Compound, Symmetry, System, Theory, Remark, E_surf [J m-2]
Y4Zr3O12, P-1, "(112) surface, ending in O over O and 4 O", r2SCAN, -, 0.95
hexagonal B₂Mg, -, "(101̄1) surface plane, 10.6 Å film", rMS-RPBEl, doubtful: it includes the strain energy of another functional's geometry, 1.78
CsLiMnS2, I-4m2, (103) surface, r2SCAN, may be polar, 0.42
DyInMg, P6̄2m, (112̄1) surface plane, r2SCAN, -, 1.11
HgSe₃Zn₂, Cc, (010) surface plane, r2SCAN, -, 0.30
BiLa₆Se₅, C2/m, "(010) surface plane, 13.0 Å film", PET-OMAD-S (machine-learned potential), -, 0.72
MgTiON, P4/mmm, (110) surface, r2SCAN, -, 1.28
kesterite-type Cu₂GeTe₄Zn, -, (114) surface plane, r2SCAN+rVV10, -, 0.58
Ba4Au3, R-3m, "(0001) surface, 9.1 Å film", HSE06, doubtful: it includes the strain energy of another functional's geometry, 0.29
AlGe2Si2As, P3m1, (10-12) surface, r2SCAN, may be polar, 1.24
MoNa₂O₄, R3̄, (011̄2) surface plane, r2SCAN, -, 0.38
BaO, P6₃/mmc, "(101̄0) surface plane, 3.9 Å film", rigid-ion Morse (force field), -, 0.45
spinel Ga₂O₄Zn, -, (110) surface plane, r2SCAN, -, 1.65
Ag₂AuIn₂Pd₂, C2/m, "(100) surface plane, 4.6 Å film", HSE06, doubtful: it includes the strain energy of another functional's geometry, 0.91
AlCr₂Ru₃, P3̄m1, (101̄1) surface plane, r2SCAN, -, 2.79
AcAsOZn, P4/nmm, "(100) surface plane, 8.3 Å film", HSEsol, doubtful: it includes the strain energy of another functional's geometry, 0.91